{"compound": "SnZr2Sc", "space_group": "P4/mmm, #123", "method": "r2SCAN", "electric field gradient V_zz at Sc [×10²¹ V/m²]": -3.26, "asymmetry parameter of the electric field gradient at Sc": 0.00, "Sc quadrupolar coupling constant C_Q (absolute value) [MHz]": 17.3, "highest ν_NQR(Sc) [MHz]": 3.71, "electric field gradient V_zz at Zr [×10²¹ V/m²]": -4.62, "asymmetry parameter of the electric field gradient at Zr": 0.50}
{"compound": "chalcopyrite GaLiTe2", "method": "r2SCAN and r2SCAN+rVV10", "ε_∞": 6.66, "ionic permittivity": 2.34, "refr. index": 2.58, "n_max − n_min": 0.101, "electronic zero-frequency reflectivity R(0)": 0.195, "α_el [Å³ per formula unit]": 18.4}
{"compound": "Al2SiO2N2", "space_group": "P4122", "method": "r2SCAN", "ΔE_f [eV atom⁻¹]": -2.13}
{"compound": "face-centered cubic Al(100)/hexagonal SrCuAs(10-10)", "method": "r2SCAN+rVV10", "shortest interatomic distance across the interface [angstrom]": 2.34, "interface dipole barrier [eV]": 0.76}
{"compound": "KZn4B3O9", "space_group": "P2/c, #13", "method": "r2SCAN", "mean atoms-in-molecules (AIM) charge on K [e]": 0.90, "mean atoms-in-molecules (AIM) charge on Zn [e]": 1.35, "mean atoms-in-molecules (AIM) charge on B [e]": 2.41, "mean atoms-in-molecules (AIM) charge on O [e]": -1.51}
{"compound": "CaVSb2O8", "space_group": "Cmmm", "method": "r2SCAN+U", "V quadrupolar coupling constant C_Q (absolute value) [MHz]": 10.7, "highest ν_NQR(V) [MHz]": 2.29, "electric field gradient V_zz at Sb [×10²¹ V/m²]": 10.7, "asymmetry parameter of the electric field gradient at Sb": 0.55, "Sb quadrupolar coupling constant C_Q (absolute value) [MHz]": 140, "highest ν_NQR(Sb) [MHz]": 39.9}
{"compound": "C8H8HgN4S2", "space_group": "Fdd2", "method": "r2SCAN+rVV10", "dE_g/dP [meV/GPa]": -112, "calculated V(dE_g/dV) [eV]": 1.73, "calculated volume deformation potential of the minimum direct band gap [eV]": 1.43, "bulk modulus under hydrostatic loading [GPa]": 15.5}
{"compound": "Al2NbTi3C2", "space_group": "P3m1, #156", "method": "r2SCAN", "DOS within ~0.2 eV of E_F [states/eV per atom]": 0.349}
{"compound": "In2Os2LaB", "space_group": "P4/mmm, #123", "method": "HSE06", "calculated band gap [eV]": 0.00}
{"compound": "As2Te0.722Se2.278", "space_group": "C2/m, #12", "system": "chemically disordered alloy", "method": "r2SCAN+rVV10", "enthalpy of mixing [meV/atom]": 7.4, "symmetric Margules parameter W [eV per shared site]": 0.068, "crystal density [g/cc]": 5.47, "unit-cell volume increase over the Vegard value [%]": 0.9}
{"compound": "Pd4ZrSc2Si4", "space_group": "Immm, #71", "method": "r2SCAN", "ω_p [eV]": 2.95, "rms electron group velocity at E_F [×10⁵ m/s]": 2.93, "product of electrical resistivity ρ and carrier mean free path λ [×10⁻¹⁶ Ω m²]": 18.5, "plasma frequency along the direction where it is lowest [eV]": 2.44, "highest plasma frequency ω_p in any direction [eV]": 3.35, "ρλ along the most favorable axis [×10⁻¹⁶ Ω m²]": 16.0}
{"compound": "TiHfAs2", "space_group": "R3m, #160", "method": "r2SCAN", "occupied As 4p band center relative to the Fermi level [eV]": -4.00}